Calculated properties

* 4H-SnSe2 (P63mc), sheet, 5 layers: PBE+D3(BJ) cleaving energy 0.37 J/m^2
* 1T-titanium ditelluride (P-3m1, no. 164), atomically thin sheet, 3-layer: DFT-LDA cleaving energy 0.46 J/m^2
* FeSe (iron(II) selenide) (P4/nmm, no. 129), atomically thin sheet, 2-layer: rev-vdW-DF2 (remark: doubtful) cleaving energy 0.39 J/m^2
* GeAsSe (Pnna), sheet, 3 layers: PET-OMat-S+D3(BJ) (machine-learned potential) cleaving energy 0.33 J/m^2
* In3GaSe3S (Pm), sheet, 3 layers: PBE+D3(BJ) cleaving energy 0.32 J/m^2
* GeBi2Te4 (R-3m, no. 166), atomically thin sheet, 1 ML: r2SCAN+rVV10 cleaving energy 0.30 J/m^2
* GeBi2S2Te2 (R3m, no. 160), atomically thin sheet, 1 ML: rVV10 cleaving energy 0.40 J/m^2
* TiBr3 (titanium tribromide) (P-1, no. 2), atomically thin sheet, 2-layer: PBE+D3(BJ) cleaving energy 0.26 J/m^2